ordered CoNiSi0.5Ge1.5 (Pm) by MACE-MPA-0 (machine-learned potential) -> cell volume V (8 atoms) 104.5 Å³, volume per atom 13.06 Å³